HSE06 gives PbPtCrO₆ (P3̄1c) a computed band gap of 1.38 eV.